{"compound": "LaAlGe", "space_group": "I41md", "system": "(112) surface, ending in Al over La", "method": "r²SCAN", "work function [eV]": 3.76}
{"compound": "PrNa₃I₆", "space_group": "No. 5", "method": "HSE", "remark": "4f levels left out", "calculated smallest direct gap [eV]": 4.15, "calculated band gap including spin-orbit coupling [eV]": 3.72, "calculated Eg^dir (with SOC) [eV]": 3.97}
{"compound": "AgMg₂O₆I", "space_group": "No. 146", "system": "R3 ordering, 88% unlike pairs", "method": "r²SCAN", "volumetric mass density [g/cm^3]": 5.453, "average nearest-neighbor distance [Å]": 1.962, "unit cell dimension a [Å]": 5.268, "unit-cell edge length c [Å]": 28.85}
{"compound": "BeHgTe₂", "space_group": "No. 122", "method": "G0W0@r²SCAN (with r²SCAN's spin-orbit coupling added)", "smallest vertical gap minus band gap by single-shot GW including spin-orbit effects [eV]": 0.00}